Simulation summary

BaSrCrNbO6 (space group F-43m); PBEsol+U (remark: not the ground state); unit-cell volume (Z = 4): 505.5 Å³